Simulation summary

We ran DFT-PBE on alpha-lithium gallate in R-3m and found that its volume of the conventional unit cell (hexagonal axes) is 111.5 Å³ and its number of formula units Z is 3.

When TaNi in R-3m is calculated with DFT-r2SCAN, the unit-cell volume (hexagonal axes, Z = 39) is 1088 Å³.

When SrAg2GaSn in Imm2 is calculated with DFT-PBEsol, the unit-cell volume is 227.2 Å³ and the number of formula units Z is 2.

We ran DFT-r2SCAN on Sc2TiBe3 in P63/mmc and found that its unit cell volume is 178.0 Å³, its number of formula units Z is 2 and its volume per atom is 14.83 Å³.

When NaBiSe2 in R-3m is calculated with DFT-PBE, the cell volume (hexagonal axes) is 331.5 Å³, the number of atoms in the cell is 12 and the volume per atom is 27.62 Å³.

We ran PET-OMat-S (machine-learned potential) on AgMg2GaTe4 in I-42m and found that its unit cell volume (16 atoms) is 529.4 Å³ and its volume per atom is 33.09 Å³.

When Ac2SeSH2 in C2/m is calculated with DFT-r2SCAN, the unit cell volume is 254.2 Å³ and the number of formula units Z is 2.

We ran EAM (force field) on FeCo3Au3 in Cm and found that its unit cell volume is 190.8 Å³ and its number of atoms in the cell is 14.

When SiSn in Cm is calculated with PET-OMAD-S (machine-learned potential), the conventional cell volume is 639.7 Å³ and the number of formula units Z is 12.

When MnRuSn4 in I422 is calculated with DFT-r2SCAN, the unit cell volume is 238.8 Å³ and the number of formula units Z is 2.

When Fe2CoMn2Ni in P4mm is calculated with DFT-HSE06 (remark: doubtful: it relaxed to a cell whose proportions differ from the given one's by over 8%), the volume of the conventional unit cell (Z = 1) is 80.99 Å³.

When ordered CaSi0.25Ge1.75 in R3m is calculated with DFT-PBEsol, the unit cell volume (hexagonal axes) is 840.2 Å³ and the number of atoms in the cell is 36.

We ran PET-MAD-S 1.6 (machine-learned potential) on PbSn2HgSe4 in Cmmm and found that its unit cell volume is 429.8 Å³ and its number of atoms in the cell is 16.

We ran r2SCAN+D4 on gallium(III) selenide in C2/m and found that its unit cell volume is 520.2 Å³ and its number of formula units Z is 4.

We ran r2SCAN+rVV10 on Sr2Cu2HfSe5 in C2/m and found that its unit cell volume (20 atoms) is 458.8 Å³.

We ran DFT-PBEsol on MgCdZn2O4 in P3m1 and found that its cell volume V is 103.0 Å³ and its number of formula units Z is 1.

We ran MACE-MPA-0 (machine-learned potential) on Co4BC in Fdd2 (remark: doubtful: it relaxed to a cell whose proportions differ from the given one's by over 8%) and found that its unit cell volume (48 atoms) is 446.6 Å³ and its volume per atom is 9.303 Å³.

When Pb3CuRu4O14 in R-3m is calculated with DFT-PBEsol, the unit-cell volume (hexagonal axes) is 783.4 Å³, the number of atoms in the cell is 66 and the volume per atom is 11.87 Å³.

We ran DFT-PBEsol on Ti2Mo2Ru in I4/mmm and found that its unit-cell volume (Z = 2) is 148.3 Å³.

We ran r2SCAN+rVV10 on HfOSe in P213 and found that its volume of the unit cell is 193.7 Å³ and its number of formula units Z is 4.

We ran DFT-r2SCAN on PbCd2TiO6 in R3 and found that its volume of the conventional unit cell (hexagonal axes, Z = 3) is 386.4 Å³.

When LaGe3N5 in Pna21 is calculated with DFT-r2SCAN, the cell volume V is 480.6 Å³, the number of atoms in the cell is 36 and the volume per atom is 13.35 Å³.

When Ti3CN2 in P-3m1 is calculated with DFT-PBEsol, the conventional cell volume (12 atoms) is 114.0 Å³.

When AgCu2AsTe4 in I-42m is calculated with r2SCAN+rVV10, the conventional cell volume is 440.5 Å³, the number of formula units Z is 2 and the volume per atom is 27.53 Å³.